## BiCuTe in #62
r2SCAN+rVV10 results
bulk modulus B0: 45 GPa

## TiFe4Al in F-43m
DFT-r2SCAN results
bulk modulus B0: 155 GPa

## Sc₄CSeS₂ in #66
DFT-PBEsol results
bulk modulus B0: 107 GPa

## Ba₂ZnP₂ in #36
r2SCAN+rVV10 results
bulk modulus B0: 40 GPa

## Cd₄SeTe₃ in #38
DFT-PBEsol results
bulk modulus B0: 44 GPa

## vacancy-ordered double perovskite Cs₂TeCl₆
r2SCAN+rVV10 results
bulk modulus B0: 16 GPa

## Ba₂La₂Bi₃ in #166
DFT-r2SCAN results
bulk modulus B0: 20 GPa

## NaLuP₂S₆ in #2
DFT-r2SCAN results
bulk modulus B0: 27 GPa

## Ti₂CoIr₂CuIn₂ in #115
DFT-r2SCAN results
bulk modulus B0: 182 GPa

## Sr2B5O9(OH)·H2O in P1
DFT-r2SCAN results
bulk modulus B0: 73 GPa

## V₄N₂AsSb in #187
DFT-PBEsol results
bulk modulus B0: 197 GPa

## Sr₃FeRhO₆ in #167
r2SCAN+U results
bulk modulus B0: 127 GPa